crystal  symmetry  functional  remark  result
Sn3GeS2Se6  P3m1  rVV10  -  volume of the conventional unit cell 303.9 Å³; number of formula units Z 1
pyrochlore lanthanum stannate  -  DFT-r2SCAN  -  volume of the conventional unit cell (Z = 8) 1236 Å³
U2MnN3  Immm  DFT-r2SCAN  -  volume of the conventional unit cell (Z = 2) 155.3 Å³
CuRb5SbAs  R3m  r2SCAN+D3(BJ)+SOC  -  volume of the conventional unit cell (hexagonal axes, Z = 3) 868.8 Å³
Y2Te3  Fddd  DFT-r2SCAN  -  volume of the conventional unit cell 2834 Å³; number of atoms in the cell 80; volume per atom 35.42 Å³
GaIn2N3  P-3m1  PET-OMat-S+D3(BJ) (machine-learned potential)  -  volume of the conventional unit cell (6 atoms) 70.07 Å³
MgSrTe2  R-3m  MACE-MPA-0 (machine-learned potential)  -  volume of the conventional unit cell (hexagonal axes) 380.5 Å³; number of atoms in the cell 12
Mo4SSe7  Pm  GFN1-xTB (tight binding)  doubtful: it relaxed to a cell whose proportions differ from the given one's by over 8%  volume of the conventional unit cell 239.6 Å³; number of formula units Z 1; volume per atom 19.97 Å³
CdZn3S2Se2  Cm  PET-OMat-S (machine-learned potential)  -  volume of the conventional unit cell 373.7 Å³; number of formula units Z 2; volume per atom 23.35 Å³
LiAsSe2  Pm  r2SCAN+rVV10  -  volume of the conventional unit cell (Z = 1) 86.00 Å³
ScTe (scandium monotelluride)  P63/mmc  PET-OMat-S (machine-learned potential)  -  volume of the conventional unit cell (Z = 4) 205.1 Å³
Ni8Co4FeMn  Cm  DFT-PBEsol  -  volume of the conventional unit cell 293.2 Å³; number of formula units Z 2
Be4CdTe5  I-4m2  DFT-r2SCAN  -  volume of the conventional unit cell (Z = 2) 497.7 Å³; volume per atom 24.89 Å³
ordered AlP0.2As0.8  R3m  GFN1-xTB (tight binding)  -  volume of the conventional unit cell (hexagonal axes) 647.6 Å³; number of atoms in the cell 30; volume per atom 21.59 Å³
C16H10AgF6N4O2Sb  P-1  r2SCAN+rVV10  -  volume of the conventional unit cell (80 atoms) 936.8 Å³
LaMgGe2  P4/mmm  DFT-r2SCAN  -  volume of the conventional unit cell 91.85 Å³; number of formula units Z 1; volume per atom 22.96 Å³
CoFe2Pd  P-6m2  PET-OMat-S (machine-learned potential)  -  volume of the conventional unit cell (4 atoms) 50.42 Å³
zinc-blende ZnS  -  PET-OMat-S+D3(BJ) (machine-learned potential)  -  volume of the conventional unit cell 155.7 Å³; number of formula units Z 4
In5Rh2Ba  Immm  PET-OMAD-S (machine-learned potential)  -  volume of the conventional unit cell (Z = 2) 376.5 Å³
NaAlC2N4  C2/m  B3LYP  -  volume of the conventional unit cell 183.0 Å³; number of formula units Z 2
VTi3  Cmcm  DFT-HSE06  -  volume of the conventional unit cell 258.5 Å³; number of atoms in the cell 16; volume per atom 16.16 Å³
ordered Hf0.5Ti0.5O2  P21/m  PET-OMAD-S (machine-learned potential)  -  volume of the conventional unit cell (12 atoms) 220.2 Å³
CaCO3  P21/m  DFT-PBE  -  volume of the conventional unit cell (10 atoms) 121.3 Å³
PbHg4Se2Te3  R3m  PBE0  -  volume of the conventional unit cell (hexagonal axes) 1046 Å³; number of atoms in the cell 30; volume per atom 34.88 Å³
NbTaSrBa3O9  P3m1  SevenNet-0 (machine-learned potential)  -  volume of the conventional unit cell 243.8 Å³; number of atoms in the cell 15
Cs2RbFeF6  Fm-3m  DFT-r2SCAN  -  volume of the conventional unit cell 784.9 Å³; number of atoms in the cell 40
HfSb3  Cmcm  DFT-r2SCAN  -  volume of the conventional unit cell 395.5 Å³; number of atoms in the cell 16; volume per atom 24.72 Å³
ZrHfSe4I4  P1  BEEF-vdW  -  volume of the conventional unit cell 355.5 Å³; number of formula units Z 1
Rh3Ti2Mg  P4/mmm  DFT-r2SCAN  -  volume of the conventional unit cell (Z = 1) 88.92 Å³; volume per atom 14.82 Å³
zinc-blende GaAs  F-43m  PBE+D3  -  volume of the conventional unit cell 185.9 Å³; number of atoms in the cell 8
Cs20P6SI14  P-3  DFT-r2SCAN  -  volume of the conventional unit cell (41 atoms) 2125 Å³; volume per atom 51.83 Å³
Sr4Y3Sc5O16  Pm  DFT-PBEsol  -  volume of the conventional unit cell (28 atoms) 364.9 Å³